* C12H12Br2CdN2 [#15]: r²SCAN+rVV10 N 2p orbital occupancy per atom 3.6, occupied N 2p band center relative to the valence band maximum -4.08 eV, H 1s orbital occupancy per atom 0.7, occupied H 1s band center relative to the valence band maximum -5.15 eV, Cd 4d orbital occupancy per atom 10, occupied Cd 4d band center relative to the valence band maximum -6.42 eV